[DFT-r2SCAN] RbCoC4O4 (space group C2/c): first-neighbor distance r(C–O) = 1.15 Å, first-neighbor distance r(Co–C) = 1.73 Å, first-neighbor distance r(Rb–O) = 2.91 Å
[r2SCAN + SOC] InAgSe2 (space group Pna2_1): spin-orbit split-off energy = 0.20 eV, energy separation of the spin-split valence bands = 0.00 meV, spin-splitting parameter α of the valence band = 0.16 eV Å, spin splitting of the conduction band = 0.00 meV, conduction-band spin-splitting constant α = 0.10 eV Å